Simulation summary

Calculations on NiAgIn (Imma, No. 74) with SevenNet-0 (machine-learned potential) yield a unit cell volume of 223.7 Å³, a number of formula units Z of 4 and a volume per atom of 18.64 Å³.
With r²SCAN, we obtain for Pd4Cu3In2 (C2/m, No. 12) a unit cell volume of 268.6 Å³ and a number of formula units Z of 2.
With MACE-MPA-0 (machine-learned potential), we obtain for Al6C3As2 (R-3m, No. 166) a unit cell volume (hexagonal axes, 33 atoms) of 495.4 Å³.
Calculations on CuSb2Se4 (P3m1, No. 156) with PBE yield a unit cell volume (Z = 1) of 185.8 Å³.
With r²SCAN, we obtain for Rb2RuF6 (P-3m1, No. 164) a unit cell volume of 145.4 Å³ and a number of formula units Z of 1.
With PBEsol, we obtain for Mg6S2Se3Te (P3m1, No. 156) a unit cell volume (12 atoms) of 311.4 Å³.
Calculations on GaPbO3 (P-31m, No. 162) with PBE0-1/3+SOC yield a unit cell volume (Z = 2) of 153.4 Å³.
Calculations on Ge4SiC5 (Cm, No. 8) with GFN1-xTB (tight binding) yield a unit cell volume of 250.4 Å³, a number of formula units Z of 2 and a volume per atom of 12.52 Å³.
Calculations on Li2BeSi (P63mc) with r²SCAN yield a unit cell volume of 221.9 Å³ and a number of atoms in the cell of 16.
With r²SCAN, we obtain for AgAlSeSO8 (Cm, No. 8) a unit cell volume of 298.7 Å³ and a number of formula units Z of 2.
Calculations on Sr5SnS6 (C2/m) with r2SCAN+rVV10 yield a unit cell volume of 644.6 Å³ and a number of atoms in the cell of 24.
Calculations on Mo3RhAl4 (Cmmm) with BEEF-vdW yield a unit cell volume of 240.0 Å³ and a number of atoms in the cell of 16.
Calculations on InGaN2 (P3m1, No. 156) with PBE yield a unit cell volume of 56.41 Å³, a number of formula units Z of 1 and a volume per atom of 14.10 Å³.
With r2SCAN+rVV10, we obtain for Ba2SnAs2 (P2_1/c, No. 14) a unit cell volume of 663.4 Å³, a number of atoms in the cell of 20 and a volume per atom of 33.17 Å³.
Calculations on Ta2Nb3VGe4 (Amm2, No. 38) with r²SCAN yield a unit cell volume of 323.8 Å³ and a number of formula units Z of 2.
With SevenNet-l3i5 (machine-learned potential), we obtain for Sr2ZrSnO6 (Amm2, No. 38) a unit cell volume of 286.6 Å³ and a number of atoms in the cell of 20.
With PET-OMat-S (machine-learned potential), we obtain for Fe3Ge (Cmcm, No. 63) a unit cell volume of 191.1 Å³ and a number of formula units Z of 4.
Calculations on Sc3AuIn2 (P4/mmm, No. 123) with PET-MAD-S 1.6 (machine-learned potential) yield a unit cell volume of 128.6 Å³ and a number of atoms in the cell of 6.
Calculations on Zn8NiTa15N32 (C2, No. 5) with r²SCAN yield a unit cell volume (Z = 2) of 1319 Å³.
Calculations on SmAg3Se3 (R-3, No. 148) with r2SCAN+rVV10 yield a unit cell volume (hexagonal axes) of 990.4 Å³ and a number of formula units Z of 6.
With PET-OMAD-S (machine-learned potential), we obtain for Mg2Y3Sn (P-3m1) a unit cell volume (6 atoms) of 154.2 Å³.
With r²SCAN, we obtain for Ag3Au3In2 (C2, No. 5) a unit cell volume of 587.8 Å³, a number of atoms in the cell of 32 and a volume per atom of 18.37 Å³.
With r²SCAN, we obtain for PaIrPd2 (P4/mmm, No. 123) a unit cell volume of 68.80 Å³ and a number of formula units Z of 1.
Calculations on CeNiGa6 (P4/mmm, No. 123) with r²SCAN yield a unit cell volume of 141.5 Å³, a number of formula units Z of 1 and a volume per atom of 17.69 Å³.